When the Zr-Pd-Cu-Al compound Zr2PdCu3Al2 (space group P3m1, No. 156) is calculated with r²SCAN, the unscreened plasma frequency is 3.06 eV, the RMS Fermi velocity is 4.20 ×10⁵ m/s, the resistivity–mean free path product (ρλ) is 23.6 ×10⁻¹⁶ Ω m², the lowest Drude plasma frequency is 1.89 eV, the Drude plasma energy (maximum over directions) is 3.50 eV and the resistivity × MFP along the best axis is 18.9 ×10⁻¹⁶ Ω m².

When the potassium lithium platinum oxide K3LiPtO4 (space group C2/c, No. 15) is calculated with r²SCAN, the electron effective mass m_e* along the a direction is 14 m₀ and the electron effective mass along [010] is 18 m₀.

We ran r2SCAN+rVV10 on NiTe2(0001) on a CrCl3(0001) substrate and found that its shortest nearest-neighbour distance across the interface is 3.57 Å and its interface dipole barrier is -0.39 eV.

We ran r²SCAN on the copper tin arsenide CuSnAs2 (space group Pmn21, No. 31) and found that its unscreened plasma frequency is 3.68 eV, its RMS Fermi velocity is 5.29 ×10⁵ m/s, its resistivity–mean free path product (ρλ) is 20.9 ×10⁻¹⁶ Ω m², its lowest Drude plasma frequency is 3.09 eV, its Drude plasma energy (maximum over directions) is 4.14 eV and its resistivity × MFP along the best axis is 16.8 ×10⁻¹⁶ Ω m².

When the Ti-Nb-V compound TiNbV4 (space group F-43m, No. 216) is calculated with HSE12s (remark: without LO-TO splitting), the highest phonon wavenumber at q = 0 (without LO–TO splitting) is 284 cm-1.

When PrIr3Ga2 (space group P6/mmm) is calculated with r²SCAN, the density ρ is 13.55 g/cc, the decomposition energy ΔE_d (compound minus competing phases) is -42 meV atom⁻¹ and the DOS at the Fermi level is 0.53 per eV per atom.

We ran r2SCAN+rVV10 with HSE06 band edges on Bi vacancy in Bi2WO4(TeO3)2 (space group C2/c) (in the growth that favours it most) (remark: further charges may be stable) and found that its defect formation energy ΔH_D,q (q = +2, E_F = E_V) is 3.44 eV, its defect formation energy ΔH_D,q (q = +1, E_F = E_V) is 3.85 eV, its defect formation energy ΔH_D,q (q = 0, E_F = E_V) is 5.00 eV, its defect formation energy ΔH_D,q (q = -1, E_F = E_V) is 5.87 eV and its defect formation energy ΔH_D,q (q = -3, E_F = E_V) is 7.91 eV.

We ran HSE on the cadmium–manganese complex (Cd_Ga–Mn_Ga) in gallium nitride GaN and found that its E_bind for Cd_Ga⁰ + Mn_Ga¹⁺ → (Cd_Ga–Mn_Ga)¹⁺ (positive = bound) is 1.14 eV, its E_bind for Cd_Ga¹⁻ + Mn_Ga¹⁺ → (Cd_Ga–Mn_Ga)⁰ (positive = bound) is 0.76 eV, its E_bind for Cd_Ga¹⁻ + Mn_Ga⁰ → (Cd_Ga–Mn_Ga)¹⁻ (positive = bound) is 0.33 eV and its E_bind for Cd_Ga¹⁻ + Mn_Ga¹⁻ → (Cd_Ga–Mn_Ga)²⁻ (positive = bound) is -0.48 eV.

When the barium palladium silicide BaPd3Si2 (space group C2/m, No. 12) is calculated with r²SCAN, the unscreened plasma frequency is 3.39 eV, the RMS Fermi velocity is 4.46 ×10⁵ m/s, the resistivity–mean free path product (ρλ) is 20.9 ×10⁻¹⁶ Ω m², the lowest Drude plasma frequency is 2.44 eV, the Drude plasma energy (maximum over directions) is 4.28 eV and the resistivity × MFP along the best axis is 15.2 ×10⁻¹⁶ Ω m².

When C18H22N4O6 (space group P-1, No. 2) is calculated with r2SCAN+rVV10, the stiffness coefficient c24 is -9.1 GPa, the stiffness coefficient c25 is 2.3 GPa, the stiffness coefficient c26 is -4.1 GPa, the stiffness coefficient c34 is -7.7 GPa, the stiffness coefficient c35 is -4.4 GPa and the stiffness coefficient c36 is -1.0 GPa.

When BaB4Se7 (space group Pmn21) is calculated with r²SCAN, the average on-site force constant of Ba is 50 N/m, the average on-site force constant of B is 197 N/m and the average on-site force constant of Se is 180 N/m.

We ran GGA-PBEsol on the Ir-Ni compound Ir3Ni (space group R-3m, No. 166) and found that its net magnetization is 0.0 μB/atom.